Computed values

Calculations on La5In4Al [P4/mmm, tetragonal] with r²SCAN yield a L* value of 82, a color coordinate a* of -4, a CIELAB yellow-blue coordinate b* of -1 and a CIELAB chroma C* of 5.
Calculations on BaSnP [P4/nmm, tetragonal] with r2SCAN+rVV10 yield a L* value of 66, a color coordinate a* of 6, a CIELAB yellow-blue coordinate b* of 13 and a CIELAB chroma C* of 14.
Calculations on Ta3VFe2 [P4/mmm, tetragonal] with r²SCAN yield a L* value of 81, a color coordinate a* of 0.00, a CIELAB yellow-blue coordinate b* of 5 and a CIELAB chroma C* of 5.
Calculations on VMnNiPt [Pmmm, orthorhombic] with r²SCAN yield a L* value of 85, a color coordinate a* of -2, a CIELAB yellow-blue coordinate b* of 4 and a CIELAB chroma C* of 5.
Calculations on SrZn2In2 [I4/mmm, tetragonal] with r²SCAN yield a L* value of 80, a color coordinate a* of 4, a CIELAB yellow-blue coordinate b* of 1 and a CIELAB chroma C* of 4.
Calculations on Ho2Ti3Si4 [P41212, tetragonal] with r²SCAN yield a L* value of 74, a color coordinate a* of -1, a CIELAB yellow-blue coordinate b* of 3 and a CIELAB chroma C* of 3.
Calculations on BaAuGaGe2 [I-4m2, tetragonal] with r²SCAN yield a L* value of 80, a color coordinate a* of -1, a CIELAB yellow-blue coordinate b* of 2 and a CIELAB chroma C* of 3.
Calculations on La2NiAl [R3m, rhombohedral] with r²SCAN yield a L* value of 81, a color coordinate a* of -2, a CIELAB yellow-blue coordinate b* of -1 and a CIELAB chroma C* of 2.
With r²SCAN, we obtain for MoNiPt2 [Pmmn, orthorhombic] a L* value of 85, a color coordinate a* of -2, a CIELAB yellow-blue coordinate b* of 0.00 and a CIELAB chroma C* of 2.
Calculations on LaIrIn [C2/m, monoclinic] with r²SCAN yield a L* value of 76, a color coordinate a* of 0.00, a CIELAB yellow-blue coordinate b* of 2 and a CIELAB chroma C* of 2.
With r²SCAN, we obtain for Au2InTe [P4/mmm, tetragonal] a L* value of 87, a color coordinate a* of -2, a CIELAB yellow-blue coordinate b* of -5 and a CIELAB chroma C* of 5.
Calculations on ZrNi9Sn2 [P4/mmm] with r²SCAN yield a L* value of 81, a color coordinate a* of 1, a CIELAB yellow-blue coordinate b* of 9 and a CIELAB chroma C* of 9.
With r²SCAN, we obtain for NpSi2 [I41/amd, tetragonal] a L* value of 78, a color coordinate a* of 2, a CIELAB yellow-blue coordinate b* of 2 and a CIELAB chroma C* of 3.
Calculations on Ca4HfNb3N8 [R-3m] with r²SCAN yield a L* value of 56, a color coordinate a* of -11, a CIELAB yellow-blue coordinate b* of -10 and a CIELAB chroma C* of 15.
With r²SCAN, we obtain for NiCuZnAl [F-43m, cubic] a L* value of 66, a color coordinate a* of 25, a CIELAB yellow-blue coordinate b* of -13 and a CIELAB chroma C* of 28.
With r²SCAN, we obtain for Hf4NbIr3 [I4/mmm, tetragonal] a L* value of 81, a color coordinate a* of -1, a CIELAB yellow-blue coordinate b* of 2 and a CIELAB chroma C* of 3.